Calculated properties

Formula  Space group  System  Method  Remark  γ_surf [J/m²]
(100)-oriented antiperovskite Mg3SbN surface  -  -  r2SCAN+rVV10  may be polar  1.3
(10-10)-oriented rhombohedral Mg5Bi surface  R32, No. 155  6.4 Å thick  HSE06  doubtful: it includes the strain energy of another functional's geometry  0.5
(11-20)-oriented hexagonal LaZnAsN surface  P6_3mc, No. 186  6.0 Å thick  LDA  doubtful: it includes the strain energy of another functional's geometry  0.9
(101)-oriented monoclinic CaSc2ThHfN5 surface  Cm, No. 8  -  r2SCAN  -  1.1
ZrNi2Al5  I4/mmm  (100) surface, 10.0 Å film  EAM (force field)  -  1.1
(110)-oriented monoclinic Sr2PtIrO6 surface  C2/m, No. 12  outermost layer half a plane of Pt, subsurface O  r2SCAN  -  1.3
Mg3Y3Au2Ga  P-62m  (10-10) surface, 6.6 Å film  HSE06  doubtful: it includes the strain energy of another functional's geometry  1.3
(11-2)-oriented monoclinic Ni5As3 surface  C2/c, No. 15  NSP calculation  r2SCAN  -  0.8
(11-20)-oriented rhombohedral La2FeSnO6 surface  R-3, No. 148  8.7 Å thick  PBEsol  not the ground state  0.7
(110)-oriented tetragonal Nb5S2 surface  I4/mmm, No. 139  7.1 Å thick  SCAN+rVV10  doubtful: it includes the strain energy of another functional's geometry  1.8
CuMg2V2O8  P21/c  (10-1) surface, ending in O over O and O  r2SCAN  -  0.9
(110)-oriented tetragonal Hf3Ru2Ni surface  P4/mmm, No. 123  9.0 Å thick  HSE06  doubtful: it includes the strain energy of another functional's geometry  2.1